DFT results

| Crystal | Space group | Method | Result |
|---|---|---|---|
| Ag$_{3}$NiF$_{6}$ (silver nickel fluoride) | P2$_{1}$/c | r2SCAN+U | field gradient Vzz (Ni) -3.31 ×10²¹ V/m²; field gradient's asymmetry (Ni) 0.07; quadrupole coupling size (Ni) 13.0 MHz; highest NQR line (Ni) 6.48 MHz |
| Na$_{4}$CuAgP$_{2}$ (sodium copper silver phosphide) | C2/m | r2SCAN | field gradient Vzz (Na) -0.64 ×10²¹ V/m²; field gradient's asymmetry (Na) 0.44; quadrupole coupling size (Na) 1.60 MHz; highest NQR line (Na) 0.823 MHz; field gradient Vzz (Cu) -9.50 ×10²¹ V/m²; field gradient's asymmetry (Cu) 0.26 |
| NdIrGe | Pnma | r2SCAN | field gradient Vzz (Ge) 5.99 ×10²¹ V/m²; field gradient's asymmetry (Ge) 0.07; quadrupole coupling size (Ge) 28.4 MHz; highest NQR line (Ge) 4.73 MHz |
| CaRhAu intermetallic | Imma | r2SCAN | field gradient Vzz (Ca) 0.34 ×10²¹ V/m²; field gradient's asymmetry (Ca) 0.94; quadrupole coupling size (Ca) 0.338 MHz; highest NQR line (Ca) 0.065 MHz; field gradient Vzz (Rh) -6.42 ×10²¹ V/m²; field gradient's asymmetry (Rh) 0.51 |
| Nd2Ru2O7 | Fd-3m | r2SCAN | field gradient Vzz (Ru) -17.4 ×10²¹ V/m²; field gradient's asymmetry (Ru) 0.04; quadrupole coupling size (Ru) 194 MHz; highest NQR line (Ru) 58.1 MHz |
| Ti6CN2 | P42/mnm | r2SCAN | field gradient Vzz (C) 0.65 ×10²¹ V/m²; field gradient's asymmetry (C) 0.20; field gradient Vzz (N) 0.35 ×10²¹ V/m²; field gradient's asymmetry (N) 0.85; quadrupole coupling size (N) 0.172 MHz; highest NQR line (N) 0.165 MHz |
| Ca$_{8}$In$_{2}$Sn intermetallic | C2/m | r2SCAN | field gradient Vzz (In) -7.30 ×10²¹ V/m²; quadrupole coupling size (In) 136 MHz; highest NQR line (In) 22.4 MHz |
| TlBiCdSe$_{3}$ (thallium bismuth cadmium selenide) | P2$_{1}$/m | r2SCAN+rVV10 | field gradient Vzz (Tl) 6.47 ×10²¹ V/m²; field gradient's asymmetry (Tl) 0.21; field gradient Vzz (Bi) -8.89 ×10²¹ V/m²; field gradient's asymmetry (Bi) 0.02; quadrupole coupling size (Bi) 90.7 MHz; highest NQR line (Bi) 15.1 MHz |
| RbKTl$_{2}$O$_{2}$ (rubidium potassium thallium oxide) | Cm | r2SCAN | field gradient Vzz (Rb) 2.87 ×10²¹ V/m²; field gradient's asymmetry (Rb) 1; quadrupole coupling size (Rb) 9.27 MHz; highest NQR line (Rb) 5.35 MHz; field gradient Vzz (K) -0.94 ×10²¹ V/m²; field gradient's asymmetry (K) 0.07 |
| LaMg$_{2}$Ir$_{2}$ intermetallic | I4/mmm | r2SCAN | field gradient Vzz (La) 10.5 ×10²¹ V/m²; field gradient's asymmetry (La) 0.00; quadrupole coupling size (La) 52.1 MHz; highest NQR line (La) 11.2 MHz; field gradient Vzz (Mg) 0.24 ×10²¹ V/m²; field gradient's asymmetry (Mg) 0.00 |
| KNaTe (potassium sodium telluride) | Pnma | r2SCAN+rVV10 | field gradient Vzz (K) 0.90 ×10²¹ V/m²; field gradient's asymmetry (K) 0.07; quadrupole coupling size (K) 1.31 MHz; highest NQR line (K) 0.655 MHz; field gradient Vzz (Na) 0.198 ×10²¹ V/m²; field gradient's asymmetry (Na) 0.13 |
| BaPd$_{2}$In$_{4}$ intermetallic | Pnma | r2SCAN | field gradient Vzz (Ba) 3.12 ×10²¹ V/m²; field gradient's asymmetry (Ba) 0.13; quadrupole coupling size (Ba) 17.8 MHz; highest NQR line (Ba) 8.92 MHz |
| hexagonal rubidium hexafluoromanganate(IV) | - | r2SCAN+U | field gradient Vzz (Mn) 0.178 ×10²¹ V/m²; field gradient's asymmetry (Mn) 0.00; quadrupole coupling size (Mn) 1.42 MHz; highest NQR line (Mn) 0.427 MHz |
| Cs$_{2}$SrCaI$_{6}$ (cesium strontium calcium iodide) | Fm$\bar{3}$m | r2SCAN+rVV10 | field gradient Vzz (Cs) 0.00 ×10²¹ V/m²; field gradient Vzz (Sr) 0.00 ×10²¹ V/m²; field gradient Vzz (Ca) 0.00 ×10²¹ V/m²; field gradient Vzz (I) 9.89 ×10²¹ V/m²; field gradient's asymmetry (I) 0.00; quadrupole coupling size (I) 165 MHz |
| Ca$_{3}$AuSn$_{3}$Ge$_{2}$ (calcium gold tin germanide) | P$\bar{6}$2m | r2SCAN | field gradient Vzz (Ca) -0.29 ×10²¹ V/m²; field gradient's asymmetry (Ca) 0.95; quadrupole coupling size (Ca) 0.291 MHz; highest NQR line (Ca) 0.056 MHz; field gradient Vzz (Sn) -9.11 ×10²¹ V/m²; field gradient's asymmetry (Sn) 0.55 |
| LaMg$_{2}$GeSi | I4mm | r2SCAN | field gradient Vzz (La) 5.45 ×10²¹ V/m²; field gradient's asymmetry (La) 0.00; quadrupole coupling size (La) 27.1 MHz; highest NQR line (La) 5.81 MHz; field gradient Vzz (Mg) -0.31 ×10²¹ V/m²; field gradient's asymmetry (Mg) 0.88 |
| AgZnIn | P3m1 | r2SCAN | field gradient Vzz (In) -6.70 ×10²¹ V/m²; field gradient's asymmetry (In) 0.00; quadrupole coupling size (In) 125 MHz; highest NQR line (In) 20.8 MHz |
| La$_{2}$PtTe (lanthanum platinum telluride) | P6$_{3}$/mmc | r2SCAN+rVV10 | field gradient Vzz (La) -8.26 ×10²¹ V/m²; field gradient's asymmetry (La) 0.00; quadrupole coupling size (La) 41.1 MHz; highest NQR line (La) 8.82 MHz; field gradient Vzz (Te) 5.11 ×10²¹ V/m²; field gradient's asymmetry (Te) 0.00 |
| C$_{20}$H$_{13}$ClO$_{3}$ | P$\bar{1}$ | r2SCAN+rVV10 | field gradient Vzz (Cl) 35.5 ×10²¹ V/m²; field gradient's asymmetry (Cl) 0.13; quadrupole coupling size (Cl) 70.2 MHz; highest NQR line (Cl) 35.2 MHz |
| Zr$_{4}$CoPd intermetallic | P4/mcc | r2SCAN | field gradient Vzz (Zr) 7.87 ×10²¹ V/m²; field gradient's asymmetry (Zr) 0.82; quadrupole coupling size (Zr) 33.5 MHz; highest NQR line (Zr) 9.13 MHz; field gradient Vzz (Co) -0.82 ×10²¹ V/m²; field gradient's asymmetry (Co) 0.00 |
| C$_{16}$H$_{24}$B$_{2}$P$_{2}$ | P$\bar{1}$ | r2SCAN+rVV10 | field gradient Vzz (B) 1.04 ×10²¹ V/m²; field gradient's asymmetry (B) 0.07; quadrupole coupling size (B) 1.02 MHz; highest NQR line (B) 0.510 MHz; field gradient Vzz (P) -8.18 ×10²¹ V/m²; field gradient's asymmetry (P) 0.05 |
| Pd$_{2}$PtBi$_{4}$ intermetallic | C2/m | r2SCAN+rVV10 | field gradient Vzz (Pd) -3.50 ×10²¹ V/m²; field gradient's asymmetry (Pd) 0.04; quadrupole coupling size (Pd) 55.9 MHz; highest NQR line (Pd) 16.8 MHz |
| ThTc$_{4}$Ge$_{2}$ (thorium technetium germanide) | Cmmm | r2SCAN | field gradient Vzz (Th) -17.2 ×10²¹ V/m²; field gradient's asymmetry (Th) 0.21; quadrupole coupling size (Th) 1293 MHz; highest NQR line (Th) 385 MHz; field gradient Vzz (Ge) 6.55 ×10²¹ V/m²; field gradient's asymmetry (Ge) 0.08 |
| Ti$_{2}$SbSe$_{2}$ | R$\bar{3}$m | r2SCAN+rVV10 | field gradient Vzz (Ti) -0.66 ×10²¹ V/m²; field gradient's asymmetry (Ti) 0.00; quadrupole coupling size (Ti) 3.96 MHz; highest NQR line (Ti) 0.848 MHz; field gradient Vzz (Sb) -14.9 ×10²¹ V/m²; field gradient's asymmetry (Sb) 0.00 |